- RuPt2Sb2As2Te2 in #61, neutral Sb-site vacancy: r2SCAN+rVV10 change in total cell magnetization due to one vacancy 1 μ_B
- CaMgMo6S8 in #2, neutral S-site vacancy: r2SCAN+rVV10 change in total cell magnetization due to one vacancy 0.00 μ_B
- LaPt2Al3 in P6/mmm, neutral Al vacancy: r2SCAN meta-GGA change in total cell magnetization due to one vacancy 0.00 μ_B
- CaSb2Te4 in #166, neutral Sb-site vacancy: r2SCAN+rVV10 change in total cell magnetization due to one vacancy 0.00 μ_B
- Sc2TeO6 in #150, neutral O-site vacancy: r2SCAN meta-GGA change in total cell magnetization due to one vacancy 0.00 μ_B
- LaVO3 in Pnma, neutral O vacancy: r2SCAN meta-GGA change in total cell magnetization due to one vacancy 0.00 μ_B
- ScHfN2 in #164, neutral N-site vacancy: r2SCAN meta-GGA change in total cell magnetization due to one vacancy 0.00 μ_B
- CuNi2O4 in P-1, neutral O vacancy: r2SCAN meta-GGA change in total cell magnetization due to one vacancy 1.96 μ_B
- Sr6MgFe2WO14 in P4/n, neutral O vacancy: r2SCAN+U change in total cell magnetization due to one vacancy 2 μ_B
- Ca7Cd4Sb4Te5 in #166, neutral Te-site vacancy: r2SCAN+rVV10 change in total cell magnetization due to one vacancy 0.00 μ_B
- YSc2N3 in #164, neutral N-site vacancy: r2SCAN meta-GGA change in total cell magnetization due to one vacancy 0.00 μ_B
- Ti3CuAu2 in #129, neutral Cu-site vacancy: r2SCAN meta-GGA change in total cell magnetization due to one vacancy 0.00 μ_B
- half-Heusler ZrNiSn in F-43m, neutral Ni vacancy: r2SCAN meta-GGA change in total cell magnetization due to one vacancy 0.00 μ_B